Simulation summary

Formula & Functional & Remark & Valence offset (film less substrate) [eV] & Conduction offset (film less substrate) [eV] \\
\hline
hafnium disulfide (0001) (P$\bar{3}$m1)/zinc orthostannate (101) (Imma) [spinel (111)] & r²SCAN+rVV10 with HSE06 band edges & - & -0.30 & -1.27 \\
Ca$_{3}$VN$_{3}$ (010) (Cmcm)/hafnium disulfide (0001) (P$\bar{3}$m1) & r²SCAN+rVV10 with HSE06 band edges & - & 1.06 & 1.12 \\
Fm-3m CeO2(111) on P-3m1 La2O3(0001) & r²SCAN+rVV10 with HSE06 band edges & - & 0.28 & -1.52 \\
praseodymium(III) oxide (110) (Ia$\bar{3}$)/SiC$_{2}$N$_{4}$ (110) (Pn$\bar{3}$m) & r²SCAN+rVV10 with HSE06 band edges & 4f levels left out & 1.03 & 0.52 \\